Task: estimate the r²SCAN result for tetragonal C1 Ga1 Sc1 Ti2 in P4/mmm.
Answer: C-site Vzz 0.64 ×10²¹ V/m² and (Vxx − Vyy)/Vzz at the C site 0.00

Q: What does r²SCAN give for Pt2GaSi in Pmmn?
A: The Ga-site Vzz is 3.38 ×10²¹ V/m², the (Vxx − Vyy)/Vzz at the Ga site is 0.89, the absolute value of eQV_zz/h at the gallium nucleus is 14.0 MHz, the highest NQR transition frequency for Ga is 7.85 MHz and the Si-site Vzz is -0.67 ×10²¹ V/m².

Q: What does r²SCAN give for trigonal Ag1 Cs3 F9 Hg2 in P-3m1?
A: The Ag-site Vzz is 0.19 ×10²¹ V/m² and the (Vxx − Vyy)/Vzz at the Ag site is 0.00.

Task: estimate the r²SCAN result for monoclinic Ga1 Li1 O8 W2 in P2/c.
Answer: Li-site Vzz -0.019 ×10²¹ V/m², (Vxx − Vyy)/Vzz at the Li site 0.38, absolute value of eQV_zz/h at the lithium nucleus 0.018 MHz, highest NQR transition frequency for Li 0.009 MHz, Ga-site Vzz -2.22 ×10²¹ V/m² and (Vxx − Vyy)/Vzz at the Ga site 0.80